compound; space group; system; functional; remark; effective mass of electrons [m0]; measured
Cs₂MgSi (cesium magnesium silicide); Cmcm; -; DFT-PBEsol; doubtful; 0.15; -
BiCm₃Sn₄O₁₄; R-3m; -; DFT-r2SCAN; -; 0.47; -
SrBa₂Te₃ (strontium barium telluride); P-3m1; constrained to the SrPb₂Te₃ lattice; DFT-HSE06; -; 0.31; -
BaCaMoF7; P21/c; -; r2SCAN+U; -; 29.00; -
C14H16N2OS; P21; -; r2SCAN+rVV10; -; 23.00; -
BAl₄As₅; I-4; -; revTPSS; -; 0.31; -
ordered Cs₀.₅RbNa₁.₅Sb; R-3m; -; DFT-PBEsol; -; 0.10; -
ZrSnS₄ (zirconium tin sulfide); P2₁/m; -; r2SCAN+D3(BJ); -; 0.81; -
Rb₃HoEr₂O₆ (rubidium holmium erbium oxide); C2/m; -; DFT-r2SCAN; -; 0.57; -
Li3FeV(PO4)2F2; P-1; -; r2SCAN+U; -; 5.90; -
RbNaCd₃O₄ (rubidium sodium cadmium oxide); Cm; -; DFT-r2SCAN; -; 0.26; -
MgTa2O6; C2/m; -; DFT-PBEsol; doubtful; 1.49; -
Pb(SH)Br; C2/m; -; r2SCAN+rVV10; -; 0.54; -
CaMn₂O₃ (calcium manganese oxide); Immm; -; DFT-r2SCAN; doubtful; 0.69; -
ordered BaSe₀.₂₅Te₀.₇₅; Pmmm; -; DFT-r2SCAN; doubtful; 0.39; -
C₆H₈N₂O₂Se; P2₁/c; constrained to the C₆H₈N₂O₂S lattice; rVV10; -; 1.32; -
Ga₂Te₃ (gallium telluride); I4₁md; -; vdW-DF2; doubtful; 0.41; Ga2Te3 (α, cubic, F-43m): electron mass = 0.39 m_e
Cs₂Y₂UTe₆ (cesium yttrium uranium telluride); C2/m; -; r2SCAN+rVV10; -; 5.20; -
C10H8FNO4; P-1; -; r2SCAN+rVV10; -; 8.50; -
Sr₃Fe₂O₅Cl₂; I4/mmm; -; r2SCAN+U; -; 30.00; -
Sr₄CdO₅ (strontium cadmium oxide); I4/mmm; -; r2SCAN+D4; -; 0.48; -
AgAuF₅ (silver gold fluoride); P-1; -; DFT-r2SCAN; -; 1.00; -
BaPbHgO2I2; Cm; -; r2SCAN+rVV10; -; 0.83; -
ordered Ba₀.₅Sr₀.₅TiO₃; P4/mmm; -; PBEsol+U; -; 0.60; -